Ga$_3$Ti$_4$V in I4/mcm
functional: DFT-r2SCAN
states at the Fermi level per eV per atom of its element (Ti 3d): 0.60
states at the Fermi level per eV per atom of its element (V 3d): 0.51
states at the Fermi level per eV per atom of its element (Ga 4s): 0.007
states at the Fermi level per eV per atom of its element (Ga 4p): 0.13

La$_2$MnPt$_4$Sb$_3$ in P$\bar{4}$m2
functional: DFT-r2SCAN
states at the Fermi level per eV per atom of its element (La 5d): 0.69
states at the Fermi level per eV per atom of its element (La 4f): 0.10
states at the Fermi level per eV per atom of its element (Mn 3d): 0.29
states at the Fermi level per eV per atom of its element (Pt 5d): 0.19
states at the Fermi level per eV per atom of its element (Sb 5s): 0.035
states at the Fermi level per eV per atom of its element (Sb 5p): 0.23

Bi$_2$CLa$_2$Y$_2$ in I4/mmm
functional: r²SCAN+rVV10
states at the Fermi level per eV per atom of its element (La 5d): 1.36
states at the Fermi level per eV per atom of its element (La 4f): 0.13
states at the Fermi level per eV per atom of its element (Y 4d): 0.91
states at the Fermi level per eV per atom of its element (C 2p): 0.12
states at the Fermi level per eV per atom of its element (Bi 6s): 0.007
states at the Fermi level per eV per atom of its element (Bi 6p): 0.078

Au$_2$C$_2$La$_5$ in Pbam
functional: DFT-r2SCAN
states at the Fermi level per eV per atom of its element (La 5d): 0.80
states at the Fermi level per eV per atom of its element (La 4f): 0.10
states at the Fermi level per eV per atom of its element (Au 5d): 0.062
states at the Fermi level per eV per atom of its element (C 2p): 0.30

CaGeNi in P2$_1$/c
functional: DFT-r2SCAN
states at the Fermi level per eV per atom of its element (Ca 3d): 0.17
states at the Fermi level per eV per atom of its element (Ni 3d): 0.30
states at the Fermi level per eV per atom of its element (Ge 4s): 0.023
states at the Fermi level per eV per atom of its element (Ge 4p): 0.28

RhRu in P$\bar{3}$m1
functional: DFT-r2SCAN
states at the Fermi level per eV per atom of its element (Ru 4d): 0.83
states at the Fermi level per eV per atom of its element (Rh 4d): 1.12

CuZr$_2$ in C2/m
functional: DFT-r2SCAN
states at the Fermi level per eV per atom of its element (Zr 4d): 1.05
states at the Fermi level per eV per atom of its element (Cu 3d): 0.12

EuFe4P12 in Im-3
functional: DFT-r2SCAN
states at the Fermi level per eV per atom of its element (Eu 5d): 0.054
states at the Fermi level per eV per atom of its element (Eu 4f): 0.46
states at the Fermi level per eV per atom of its element (Fe 3d): 0.56
states at the Fermi level per eV per atom of its element (P 3p): 0.072